r2SCAN gives ErPS (Pnma) a Wulff-averaged surface energy of 0.74 J/m², a largest {hkl} Wulff area fraction of 39 %, a Wulff shape flatness of 1.35, a Wulff shape elongation of 1.38, a Wulff crystal sphericity of 0.84 and an energy of formation of a 5 nm nanocrystal of -1.673 eV/atom.